Simulation summary

At the DFT (r2SCAN) level, the tin tantalum sulfide SnTa3S6 (P63/mcm) shows a unscreened plasma energy of free electrons of 2.37 eV, a least unscreened plasma energy over polarisations of 0.66 eV, a lowest plasmon of 20.58 eV, an interband onset of 0.40 eV, a sunlight absorbed by an opaque piece of 67 % and a daylight through a 10 nm film of 46 %.
At the DFT (r2SCAN) level, the calcium platinum germanide Ca3Pt2Ge4 (C2/m) shows a unscreened plasma energy of free electrons of 3.23 eV, a least unscreened plasma energy over polarisations of 2.58 eV, a lowest plasmon of 13.78 eV, a plasmonic quality −ε1/ε2 at 633 nm of 0.16, a sunlight absorbed by an opaque piece of 48 % and a daylight through a 10 nm film of 34 %.
At the DFT (r2SCAN) level, intermetallic ZrTi2W (P4/mmm) shows a unscreened plasma energy of free electrons of 4.95 eV, a least unscreened plasma energy over polarisations of 4.04 eV, a lowest plasmon of 18.66 eV, a plasmonic quality −ε1/ε2 at 633 nm of 0.15, a sunlight absorbed by an opaque piece of 39 % and a daylight through a 10 nm film of 23 %.
At the DFT (r2SCAN) level, CaRh2GeSi (P4/nmm) shows a unscreened plasma energy of free electrons of 3.96 eV, a least unscreened plasma energy over polarisations of 2.40 eV, a lowest plasmon of 17.88 eV, a plasmonic quality −ε1/ε2 at 633 nm of 0.73, a sunlight absorbed by an opaque piece of 37 % and a daylight through a 10 nm film of 38 %.
At the DFT (r2SCAN) level, the zirconium nickel ruthenium boride ZrNiRu2B (P4/mmm) shows a unscreened plasma energy of free electrons of 3.16 eV, a least unscreened plasma energy over polarisations of 2.20 eV, a lowest plasmon of 14.36 eV, a sunlight absorbed by an opaque piece of 47 %, a daylight through a 10 nm film of 16 % and a width of hyperbolic range of 0.02 eV.
At the DFT (r2SCAN) level, intermetallic Ti2NbMo2 (R-3m) shows a unscreened plasma energy of free electrons of 4.08 eV, a least unscreened plasma energy over polarisations of 3.97 eV, a lowest plasmon of 10.59 eV, a plasmonic quality −ε1/ε2 at 633 nm of 0.05, a sunlight absorbed by an opaque piece of 36 % and a daylight through a 10 nm film of 18 %.
According to DFT (r2SCAN), intermetallic BaAg4Al (P-6m2) has a unscreened plasma energy of free electrons of 5.30 eV, a least unscreened plasma energy over polarisations of 4.05 eV, a lowest plasmon of 3.74 eV, a width of clear window above plasmon of 0.00 eV, a plasmonic quality −ε1/ε2 at 633 nm of 1.4 and a sunlight absorbed by an opaque piece of 29 %.
At the DFT (r2SCAN) level, Y2Au2GeSi (P3m1) shows a unscreened plasma energy of free electrons of 2.11 eV, a least unscreened plasma energy over polarisations of 1.57 eV, a lowest plasmon of 14.46 eV, a plasmonic quality −ε1/ε2 at 633 nm of 0.04, a sunlight absorbed by an opaque piece of 45 % and a daylight through a 10 nm film of 20 %.
According to DFT (r2SCAN), intermetallic Sc5Rh6Cu (Immm) has a unscreened plasma energy of free electrons of 4.39 eV, a least unscreened plasma energy over polarisations of 4.01 eV, a lowest plasmon of 10.68 eV, a plasmonic quality −ε1/ε2 at 633 nm of 0.26, a sunlight absorbed by an opaque piece of 42 % and a daylight through a 10 nm film of 33 %.
According to DFT (r2SCAN), intermetallic HfPd9Bi2 (P4/mmm) has a unscreened plasma energy of free electrons of 3.26 eV, a least unscreened plasma energy over polarisations of 2.35 eV, a sunlight absorbed by an opaque piece of 41 %, a daylight through a 10 nm film of 16 %, a width of hyperbolic range of 0.00 eV and a mean interband ε2 from 800 to 2500 nm of 36.
According to DFT (r2SCAN), BaY4In5 (P4/mmm) has a unscreened plasma energy of free electrons of 3.46 eV, a least unscreened plasma energy over polarisations of 2.17 eV, a lowest plasmon of 11.69 eV, a plasmonic quality −ε1/ε2 at 633 nm of 0.16, a sunlight absorbed by an opaque piece of 41 % and a daylight through a 10 nm film of 21 %.
At the DFT (r2SCAN) level, the erbium tungsten carbide ErWC2 (Pnma) shows a unscreened plasma energy of free electrons of 3.34 eV, a least unscreened plasma energy over polarisations of 2.53 eV, a lowest plasmon of 17.38 eV, a sunlight absorbed by an opaque piece of 50 %, a daylight through a 10 nm film of 26 % and a width of hyperbolic range of 0.00 eV.
At the DFT (r2SCAN) level, SrRhPdSnSb (P4/nmm) shows a unscreened plasma energy of free electrons of 5.00 eV, a lowest plasmon of 13.34 eV, a plasmonic quality −ε1/ε2 at 633 nm of 0.65, a sunlight absorbed by an opaque piece of 39 %, a daylight through a 10 nm film of 49 % and a width of hyperbolic range of 0.00 eV.
At the DFT (r2SCAN) level, ordered Mn2NiGe0.5Si0.5 (P-4m2) shows a unscreened plasma energy of free electrons of 2.90 eV, a least unscreened plasma energy over polarisations of 2.75 eV, a lowest plasmon of 17.89 eV, a sunlight absorbed by an opaque piece of 46 %, a daylight through a 10 nm film of 23 % and a width of hyperbolic range of 0.00 eV.
According to DFT (r2SCAN), the barium platinum boride Ba3Pt7B2 (R-3m) has a unscreened plasma energy of free electrons of 2.96 eV, a least unscreened plasma energy over polarisations of 2.34 eV, a lowest plasmon of 12.04 eV, a plasmonic quality −ε1/ε2 at 633 nm of 0.05, a sunlight absorbed by an opaque piece of 45 % and a daylight through a 10 nm film of 31 %.
At the DFT (r2SCAN) level, LaRhGa2 (P21/m) shows a unscreened plasma energy of free electrons of 3.92 eV, a least unscreened plasma energy over polarisations of 3.81 eV, a lowest plasmon of 13.73 eV, a plasmonic quality −ε1/ε2 at 633 nm of 0.01, a sunlight absorbed by an opaque piece of 43 % and a daylight through a 10 nm film of 24 %.
According to DFT (r2SCAN), intermetallic Ru3Ir7 (C2/m) has a unscreened plasma energy of free electrons of 8.96 eV, a least unscreened plasma energy over polarisations of 8.63 eV, a plasmonic quality −ε1/ε2 at 633 nm of 0.56, a sunlight absorbed by an opaque piece of 21 %, a daylight through a 10 nm film of 8 % and a width of hyperbolic range of 0.00 eV.
At the DFT (r2SCAN) level, the cobalt bismuth antimonide CoBiSb (Pmn21) shows a unscreened plasma energy of free electrons of 3.26 eV, a least unscreened plasma energy over polarisations of 2.40 eV, a lowest plasmon of 16.85 eV, a sunlight absorbed by an opaque piece of 45 %, a daylight through a 10 nm film of 14 % and a width of hyperbolic range of 0.19 eV.
According to DFT (r2SCAN), intermetallic Pd4CuAu3 (I4/mmm) has a unscreened plasma energy of free electrons of 6.05 eV, a least unscreened plasma energy over polarisations of 5.83 eV, a plasmonic quality −ε1/ε2 at 633 nm of 0.52, a sunlight absorbed by an opaque piece of 33 %, a daylight through a 10 nm film of 29 % and a width of hyperbolic range of 0.00 eV.
According to DFT (r2SCAN), intermetallic CaZrNbIr2 (I-4m2) has a unscreened plasma energy of free electrons of 3.41 eV, a least unscreened plasma energy over polarisations of 3.33 eV, a lowest plasmon of 13.02 eV, a sunlight absorbed by an opaque piece of 51 %, a daylight through a 10 nm film of 36 % and a width of hyperbolic range of 0.00 eV.
According to DFT (r2SCAN), intermetallic Ba4IrGa3 (Pmm2) has a unscreened plasma energy of free electrons of 2.04 eV, a least unscreened plasma energy over polarisations of 1.33 eV, a lowest plasmon of 9.53 eV, a sunlight absorbed by an opaque piece of 51 %, a daylight through a 10 nm film of 33 % and a width of hyperbolic range of 0.00 eV.
At the DFT (r2SCAN) level, FeIr (Pm-3m) shows a unscreened plasma energy of free electrons of 2.12 eV, a lowest plasmon of 19.81 eV, a sunlight absorbed by an opaque piece of 36 %, a daylight through a 10 nm film of 7 % and a mean interband ε2 from 800 to 2500 nm of 41.
At the r2SCAN+rVV10 level, intermetallic Sr2Zn2Bi3 (Cmcm) shows a unscreened plasma energy of free electrons of 3.75 eV, a least unscreened plasma energy over polarisations of 1.05 eV, a lowest plasmon of 11.49 eV, a sunlight absorbed by an opaque piece of 48 %, a daylight through a 10 nm film of 23 % and a width of hyperbolic range of 0.34 eV.
At the DFT (r2SCAN) level, YNiSn (Pnma) shows a unscreened plasma energy of free electrons of 3.53 eV, a least unscreened plasma energy over polarisations of 3.12 eV, a lowest plasmon of 14.87 eV, a sunlight absorbed by an opaque piece of 50 %, a daylight through a 10 nm film of 34 % and a width of hyperbolic range of 0.00 eV.